crystal & space group & functional & remark & result \\
\hline
Sc$_2$H$_2$ClBr$_3$ & P3m1, no. 156 & rVV10 & - & cell volume V (8 atoms) 151.7 Å³ \\
Al3Se4 & P-43m & r2SCAN+rVV10 & - & unit cell volume (7 atoms) 168.1 Å³ \\
cubic strontium stannate & Pm$\bar{3}$m, no. 221 & rigid-ion Morse (force field) & - & unit cell volume 67.31 Å³; number of atoms in the cell 5 \\
V$_2$WTi$_2$C$_5$ & R$\bar{3}$m, no. 166 & rev-vdW-DF2 & - & cell volume (hexagonal axes, 30 atoms) 290.0 Å³ \\
B1 hafnium carbide & - & rVV10 & - & conventional cell volume (Z = 4) 102.6 Å³ \\
vacancy-ordered double perovskite cesium hexachlorotitanate & - & r2SCAN & - & volume of the unit cell (Z = 4) 1097 Å³; volume per atom 30.48 Å³ \\
KLi$_2$AuO$_2$ & P1, no. 1 & vdW-DF-C09 & doubtful: it relaxed to a cell whose proportions differ from the given one's by over 8% & volume of the conventional unit cell 177.9 Å³; number of formula units Z 2 \\
BaLa2Hg3 & P4/mmm & PET-OMAD-S (machine-learned potential) & - & volume of the conventional unit cell (Z = 1) 180.8 Å³ \\